r²SCAN gives Na3Np2TcN6 [C2/m] a density-of-states mass of conduction electrons of 2.5 m_e, an effective density of states in the conduction band at 300 K of 9.7e+19 per cm³, an energy difference from the first conduction band to the next with the same spin of 0.28 eV, a hole effective mass of 0.47 m_e, a DOS effective mass m*_DOS (holes) of 6.3 m_e and an effective density of states at the valence band edge at 300 K of 4e+20 per cm³.
optB88-vdW predicts that BaCa2Zn2CdSn [R3m] has a density of states N(E) averaged over approximately E_F ± 0.2 eV of 0.657 states/eV per atom.
SevenNet-l3i5 (machine-learned potential) predicts that orthorhombic Cu2NiAl2B2 [#65] has a Hill-averaged shear modulus G_H of 44.80 GPa, a Young's modulus (Voigt–Reuss–Hill average) of 122.4 GPa, a Poisson's ratio (Voigt–Reuss–Hill average) of 0.366, a polycrystalline longitudinal sound velocity of 6.067 km s⁻¹, an aggregate shear-wave velocity V_S of 2.787 km s⁻¹ and a Debye temperature Θ_D from the average sound velocity of 423.6 K.
HSE gives trigonal Pb2Bi2Se2S3 [#164] a calculated bandgap of 0.89 eV.
r²SCAN gives trigonal CaPbTeO6 [#149] an electric field gradient (EFG) V_zz at calcium nuclei of -0.43 ×10²¹ V/m², a Ca quadrupolar asymmetry parameter η_Q of 0.00, a Ca quadrupolar coupling constant C_Q (absolute value) of 0.429 MHz, a Ca NQR frequency ν_NQR (highest line) of 0.092 MHz, an electric field gradient (EFG) V_zz at lead nuclei of 18.1 ×10²¹ V/m² and a Pb quadrupolar asymmetry parameter η_Q of 0.00.
GGA-PBEsol predicts that cubic PtCuGaMg [#216] has a min. optical phonon freq. at Γ (imag. as negative) of 95.42 cm⁻¹.
r²SCAN predicts that Rh3IrIn4 [P4/mmm] has a bare intraband plasma frequency ħω_p of 5.23 eV, a minimum unscreened plasma energy over polarizations of 4.67 eV, a lowest bulk plasmon energy of 11.95 eV, a solar absorptance of an opaque sample of 45 %, a daylight transmittance of a 10 nm film of 31 % and a width of the photon-energy range with hyperbolic dispersion of 0.00 eV.
r²SCAN gives CaMg4Sn3 [P4/mmm] a PDOS(E_F) of calcium 3d orbitals per eV per atom of Ca of 0.13, a PDOS(E_F) of tin 5s orbitals per eV per atom of Sn of 0.015 and a PDOS(E_F) of tin 5p orbitals per eV per atom of Sn of 0.26.
r²SCAN gives trigonal RaSr2O3 [#164] an in-plane (ab) hole effective mass of 3.1 m_e and a m*_h,∥c of 2.9 m_e.
r2SCAN+SOC gives free holes in orthorhombic BiCuSF2 [#63] a Seebeck coefficient (1e+18 cm⁻³ doping, 600 K) of 732 uV/K, a Seebeck coefficient (1e+19 cm⁻³ doping, 600 K) of 535 uV/K, a Seebeck coefficient (1e+20 cm⁻³ doping, 600 K) of 342 uV/K and a Seebeck coefficient (1e+21 cm⁻³ doping, 600 K) of 171 uV/K.
r2SCAN+rVV10 predicts that boussingaultite ((NH4)2Mg(SO4)2·6H2O) has an electric field gradient (EFG) V_zz at nitrogen nuclei of -0.40 ×10²¹ V/m², a N quadrupolar asymmetry parameter η_Q of 0.39, a N quadrupolar coupling constant C_Q (absolute value) of 0.197 MHz, a N NQR frequency ν_NQR (highest line) of 0.167 MHz, an electric field gradient (EFG) V_zz at magnesium nuclei of -0.72 ×10²¹ V/m² and a Mg quadrupolar asymmetry parameter η_Q of 0.58.
r2SCAN+rVV10 gives monoclinic SnSi2Se6 [#15] an E_hull of 62 meV atom⁻¹, an atomisation energy per atom of 3.68 eV per atom, a density of 4.41 g/cm³ and a formation energy with SOC of -0.420 eV per atom.